MoNi9As2 (space group P4/mmm) (+3.6% biaxial strain in the (110) plane, other dimensions held) was studied in r2SCAN meta-GGA, where its mean distance to the closest neighbouring atom equals 2.516 Å, its shortest Ni–X distance (X in the first shell) equals 2.515 Å and its distance from Ni to its farthest first-shell neighbor equals 2.713 Å. Within HSE06 hybrid DFT, a random alloy of HgSTe (Te fraction 0.381) (space group P3_221) is found to have a theoretical fundamental gap including spin–orbit effects of 1.54 eV, a theoretical smallest direct gap of 1.73 eV and a theoretical band gap bowing parameter of 0.89 eV. Within r2SCAN+U+rVV10, MnPdO4 (space group C2/m) (at 300 K) is found to have a median speed of heat-carrying phonons along the lowest-κ direction of 1.2 km s⁻¹ and a median phonon lifetime (heat-carrying modes, minimum-κ direction) of 40 ps. Within r2SCAN meta-GGA, Y6GaSe2S3 (space group C2/m) is found to have a ΔEf of -1.96 eV atom⁻¹.